A neutral Sr antisite on the Mg site (Sr_Mg) in Sr6Mg2N (Fm-3m) (36-atom supercell) was studied in PBEsol, where its DOS within ~0.4 eV of E_F equals 0.969 states/eV per atom.
Ta5TiCN5 (P3m1) was studied in BEEF-vdW, where its DOS within ~0.4 eV of E_F equals 0.442 states/eV per atom.